First-principles data

DFT (r2SCAN) run on silica (space group I-42d, tetragonal), element: O finished: electric field gradient V_zz at the O site = 9.20 10²¹ V/m², EFG asymmetry parameter η at O = 0.18, magnitude of e²qQ/h for ¹⁷O = 5.70 MHz, highest ¹⁷O nuclear quadrupole resonance frequency = 1.70 MHz